Computed values

La$_3$Sb$_2$Te in P$\bar{3}$m1, on the lattice of Y3Sb2Te; GGA-PBEsol; density of states within about 0.2 eV of the Fermi level 0.328 states/eV per atom; Drude plasma energy (mean over directions) 3.833 eV; Drude plasma energy (in the basal plane) 3.832 eV; Drude plasma energy (along c) 3.837 eV; resistivity times mean free path, ρλ (mean over directions) 23.38 10⁻¹⁶ Ω m²; resistivity times mean free path, ρλ (in the basal plane) 23.45 10⁻¹⁶ Ω m²
TaO2 in Fmm2; r2SCAN+D3(BJ); density of states within about 0.2 eV of the Fermi level 0.543 states/eV per atom; mean Fermi velocity 2.423 10⁵ m/s
BaAu$_2$B$_2$ in I4/mmm, on the lattice of BaRh2B2; GGA-PBEsol; density of states within about 0.2 eV of the Fermi level 0.389 states/eV per atom; Drude plasma energy (mean over directions) 5.763 eV; Drude plasma energy (in the basal plane) 6.465 eV; Drude plasma energy (along c) 4.006 eV; resistivity times mean free path, ρλ (mean over directions) 11.65 10⁻¹⁶ Ω m²; resistivity times mean free path, ρλ (in the basal plane) 9.284 10⁻¹⁶ Ω m²
Ta8Sn in I4/mmm, (100) surface, 9.8 Å film; r2SCAN+SOC; density of states within about 0.2 eV of the Fermi level 1.041 states/eV per atom
Fe$_2$Co$_3$Ge in P$\bar{3}$m1, -1% uniaxial strain along [0001]; PBEsol+SOC; density of states within about 0.2 eV of the Fermi level 0.890 states/eV per atom; largest spin moment on one atom 2.790 μB; largest orbital moment on one atom, in size 0.065 μB
MnCoGa in I4mm, (100)-oriented surface, 7.4 Å film; HSE; density of states within about 0.2 eV of the Fermi level 0.234 states/eV per atom; spin polarisation near the Fermi level 12.07 %; largest spin moment on one atom 4.176 μB
HfZr$_4$Cu in P4/mmm; HSE; density of states within about 0.2 eV of the Fermi level 0.897 states/eV per atom; shear modulus (Hill average) 49.22 GPa; Young's modulus (Hill average) 127.0 GPa; elastic constant C11 170.9 GPa; elastic constant C12 53.07 GPa; elastic constant C13 79.24 GPa
ordered SnS$_{1.5}$Te$_{0.5}$ in P3m1, on the lattice of Zr2S3Te; rVV10; density of states within about 0.2 eV of the Fermi level 0.377 states/eV per atom